{"formula": "ScMn5Pt6", "sg": "Cmmm", "xc": "r²SCAN", "nearest-neighbour bond length d(Mn–Pt) [Å]": 2.69, "nearest-neighbour bond length d(Sc–Pt) [Å]": 2.74}
{"formula": "Sr3BiP", "sg": "Pnma", "case": "at 600 K", "xc": "r2SCAN+rVV10", "median mean free path of heat carriers [nm]": 2.2, "median velocity of the phonons responsible for heat conduction [km/s]": 1.4, "thermal-conductivity-weighted median phonon lifetime [ps]": 1.9}
{"formula": "YSc2As3", "sg": "P-3m1", "xc": "r²SCAN", "free-carrier plasma frequency [eV]": 2.37, "square root of the mean-square Fermi velocity [×10⁵ m/s]": 6.91, "figure of merit ρ0λ [×10⁻¹⁶ Ω m²]": 61.4}
{"formula": "YNi3P2", "sg": "C2/m", "xc": "r²SCAN", "average Bader charge of Y [e]": 1.73, "average Bader charge of Ni [e]": -0.03, "average Bader charge of P [e]": -0.82}
{"formula": "La3CoSb", "sg": "Pm-3m", "xc": "r2SCAN+rVV10", "mean atomic volume [Å³/atom]": 29}
{"formula": "Ge3F8", "sg": "P21/c", "xc": "r2SCAN+rVV10 and r2SCAN", "dominant Raman mode frequency [cm^-1]": 626, "percentage of the total Raman spectral area in the strongest line": 22, "scattering efficiency of the most intense Raman band [×10⁻⁹ per cm per sr]": 65, "Raman scattering efficiency dS/dΩ summed over all modes [×10⁻⁹ per cm per sr]": 300, "average high-frequency dielectric constant ε∞": 2.75}
{"formula": "AlGeS", "sg": "R-3m", "xc": "r2SCAN+D4", "E_form [eV per atom]": -0.7}
{"formula": "Pt3Ge", "sg": "I4/mcm", "case": "holes", "xc": "r2SCAN + SOC", "remark": "The undoped crystal's own electrons and holes change the coefficient by 10 μV/K or more up to 10²¹ per cm³ at 300 K, up to 10²¹ at 600 K and up to 10²¹ at 900 K, and the second set's often at heavier doping and lower temperature too. Those values hang on the overlap, and on giving electrons and holes the same relaxation time. HSE06 gives these bands no gap", "Seebeck coefficient at room temperature and a carrier concentration of 1e+18 cm⁻³ [uV/K]": 39, "Seebeck coefficient at room temperature and a carrier concentration of 1e+19 cm⁻³ [uV/K]": 40, "Seebeck coefficient at room temperature and a carrier concentration of 1e+20 cm⁻³ [uV/K]": 48, "Seebeck coefficient at room temperature and a carrier concentration of 1e+21 cm⁻³ [uV/K]": 62}
{"formula": "RbNa2Sn2Cl7", "sg": "Imm2", "xc": "r2SCAN + SOC", "magnitude of the valence-band spin splitting [meV]": 7, "valence-band spin-splitting constant [eV Å]": 0.37, "magnitude of the conduction-band spin splitting [meV]": 240, "conduction-band spin-splitting coefficient α [eV Å]": 2.0}
{"formula": "Cd6RhO8", "sg": "Fm-3m", "xc": "Boltzmann equation in r2SCAN", "remark": "without scattering by electrons or spins", "max-to-min anisotropy ratio of the phonon thermal conductivity at room temperature from r²SCAN BTE calculations": 1.00, "smallest principal value of the lattice thermal conductivity tensor at room temperature calculated with the r²SCAN functional [W/(m K)]": 4.64, "average lattice thermal conductivity at room temperature from the Boltzmann transport equation with r2SCAN [W/(m K)]": 4.64}
{"formula": "Ho3Cu4Ge4", "sg": "Immm", "xc": "r²SCAN", "ρ_calc [g/cm^3]": 9.14, "decomposition energy (negative if stable) [meV/atom]": -30, "Fermi-level density of states [per eV per atom]": 0.19}
{"formula": "YRh3", "sg": "P63/mmc", "xc": "r²SCAN", "unscreened Drude plasma energy [eV]": 3.78, "minimum unscreened plasma energy over polarizations [eV]": 3.32, "ħω of the lowest plasmon [eV]": 10.14, "quasi-static Q_LSPR (−ε1/ε2) at 633 nm": 0.41, "solar absorptance of an opaque sample [%]": 32, "daylight transmission at 10 nm thickness [%]": 17}
{"formula": "Sr2Pb2YCu3O8", "sg": "Pmna", "xc": "r2SCAN+U", "mean atomic volume [Å³/atom]": 14}
{"formula": "Tm3Ru", "sg": "Pnma", "xc": "r²SCAN", "phonon-limited resistivity at room temperature along the most conductive direction (r2SCAN) [μΩ·cm]": 87.59}
{"formula": "Na3CuO2", "sg": "Ibam", "xc": "r2SCAN shifted to the HSE06 gap", "calculated E_onset − Eg [eV]": 0.81, "energy at which direct absorption first reaches 10 per micrometre [eV]": 4.51, "direct optical absorption coefficient α at λ = 589 nm [per μm]": 0.00, "maximum theoretical PV efficiency for a 0.5-micrometer-thick absorber (direct absorption only) [%]": 2.9}
{"formula": "KNaAl2Si2", "sg": "P4mm", "xc": "MACE-MPA-0 (machine-learned potential)", "remark": "without LO-TO splitting", "highest optical phonon frequency at Γ [cm^-1]": 308}
{"formula": "Ca2In8Bi", "sg": "P4/mmm", "xc": "r²SCAN", "E_form [eV per atom]": -0.3}
{"formula": "Pb3MgS4", "sg": "P4/mmm", "case": "+3% biaxial strain in the (001) plane, other dimensions held", "xc": "HLE16", "calculated Eg (direct) [eV]": 1.571}
{"formula": "ZrRh3/SiGe(110) metal-semiconductor junction", "xc": "r²SCAN", "areal energy density of the interface [J/m^2]": -0.72}
{"formula": "BaAl2Ge2", "sg": "I4/mmm", "xc": "r²SCAN", "average Bader charge of Ba [e]": 1.25, "average Bader charge of Al [e]": 0.87, "average Bader charge of Ge [e]": -1.50}
{"formula": "HfTi2GeN", "sg": "Cmcm", "xc": "r²SCAN", "incompressibility [GPa]": 177}
{"formula": "Gd4TiO4Se4", "sg": "C2/m", "xc": "r²SCAN", "E_form [eV per atom]": -2.9}
{"formula": "K8(H6TeO6)(P8O24)·2H2O", "sg": "P-1", "xc": "r²SCAN", "bulk-to-shear modulus ratio": 2.54, "speed of longitudinal sound waves [km/s]": 4.16, "transverse sound velocity [km/s]": 2.11, "vm [km/s]": 2.37, "θD [K]": 297, "minimum lattice thermal conductivity [W/(m K)]": 0.83}
{"formula": "CuMnBiSe3", "sg": "P21/m", "case": "(100) face, 15.1 Å thin film", "xc": "r²SCAN", "remark": "not the ground state", "max. atomic spin moment ms [μ_B]": 4.422}